Calculated properties

We ran r2SCAN meta-GGA on the (01-1) facet of W2SmLiO8 (space group P-1) and found that its specific surface energy is 0.62 J/m². We ran r2SCAN meta-GGA on the (0001) facet of Au2Mo2CO2 (space group P-3m1) and found that its specific surface energy is 0.04 J/m². When the (100) facet of Ni2Ti6N (space group C2/m) (t_film = 20.1 Å) is calculated with HSE06 hybrid DFT (remark: doubtful: it includes the strain energy of another functional's geometry), the specific surface energy is 2.48 J/m². When the (11-2) surface of NaGdAg8Cd2Sn4Se8S8 (space group C2) is calculated with r2SCAN+rVV10 (remark: may be polar), the specific surface energy is 0.53 J/m². When the (112) facet of AlIn3Au2Pt2Mg4Li4 (space group Cmm2) is calculated with r2SCAN meta-GGA, the specific surface energy is 1.03 J/m². When the (0001) facet of Bi5MgLa3 (space group P6_3/mcm) is calculated with r2SCAN+rVV10, the specific surface energy is 0.71 J/m². When the (100) facet of Sn2InAs (space group I-42d) is calculated with r2SCAN+rVV10, the specific surface energy is 0.61 J/m². We ran HSE06 hybrid DFT on the (010) surface of MgCd3S3Se (space group Cm) (4.1 Å film) and found that its specific surface energy is 0.35 J/m². We ran r2SCAN+rVV10 on the (110) facet of CdHg2Te2Se (space group Cmc2_1) and found that its specific surface energy is 0.26 J/m². When the (01-12) surface of Ba6Ca2ZnSe3O18 (space group P-3m1) is calculated with r2SCAN meta-GGA, the specific surface energy is 0.97 J/m². When the (001) facet of BaAs2P (space group C2/m) is calculated with r2SCAN+rVV10, the specific surface energy is 0.75 J/m². We ran r2SCAN+rVV10 on the (110) surface of NaCdBi (space group F-43m) and found that its specific surface energy is 0.53 J/m². We ran r2SCAN meta-GGA on the (100) facet of Os4CeB4 (space group P4_2/n) (outermost layer half a layer of Ce, subsurface Os) and found that its specific surface energy is 2.52 J/m². When the (105) facet of Pt2Mn (space group I4/mmm) is calculated with r2SCAN meta-GGA, the specific surface energy is 1.78 J/m². When the (5-4-13) surface of Fe8Si (space group R-3) is calculated with r2SCAN meta-GGA, the specific surface energy is 2.57 J/m². When the (0001) facet of Si2N3H (space group P6_3/m) is calculated with r2SCAN+rVV10, the specific surface energy is 1.95 J/m². We ran r2SCAN meta-GGA on the (010) surface of La2Al4O9 (space group Pbam) (ending in La over 2 O and Al) and found that its specific surface energy is 1.29 J/m². We ran r2SCAN meta-GGA on the (101) facet of AuRb3O (space group Pnma) and found that its specific surface energy is 0.18 J/m². We ran DFT (PBEsol) on the (211) facet of Ru2TiSc (space group P4/mmm) and found that its specific surface energy is 2.65 J/m². We ran r2SCAN meta-GGA on the (001) surface of Y2Ru2Si2C (space group C2/m) (ending in half a plane of C over Y) and found that its specific surface energy is 2.09 J/m². We ran DFT (PBEsol) on the (10-11) surface of Cr2GeC MAX phase (space group P63/mmc) and found that its specific surface energy is 1.92 J/m². We ran r2SCAN meta-GGA on the (100) facet of ZnO2 (space group Pa-3) (outermost layer O, subsurface Zn) and found that its specific surface energy is 0.80 J/m². We ran r2SCAN meta-GGA on the (31-1) facet of Al2Ca6O (space group C2/m) and found that its specific surface energy is 0.60 J/m². We ran r2SCAN+rVV10 on the (100) facet of ZrScSi (space group P4/nmm) (t_film = 16.0 Å) and found that its specific surface energy is 1.82 J/m². When the (010) facet of SnCuPd4 (space group C2/m) (t_film = 17.2 Å) is calculated with SOGGA (remark: doubtful: it includes the strain energy of another functional's geometry), the specific surface energy is 1.82 J/m². We ran r2SCAN meta-GGA on the (010) surface of Ba2Cu3P4 (space group Ibam) (ending in half a plane of Cu over Ba) and found that its specific surface energy is 0.61 J/m². We ran r2SCAN meta-GGA on the (001) facet of PtIr5NiCo3 (space group Pm) and found that its specific surface energy is 1.76 J/m². When the (031) facet of Ga8Pt3Tm3 (space group Immm) is calculated with r2SCAN meta-GGA, the specific surface energy is 1.39 J/m². We ran r2SCAN+D3(BJ) on the (100) facet of ZnHgCdS3 (space group P2_1) (t_film = 18.1 Å) and found that its specific surface energy is 0.48 J/m². We ran r2SCAN meta-GGA on the (10-1) surface of Tl4GeS4 (space group Cc) and found that its specific surface energy is 0.12 J/m². When the (10-10) surface of Nb2CP (space group P63/mmc) is calculated with DFT (PBEsol), the specific surface energy is 2.11 J/m². We ran r2SCAN meta-GGA on the (10-10) surface of Y6CoBi2 (space group P-62m) (no spin) and found that its specific surface energy is 0.80 J/m².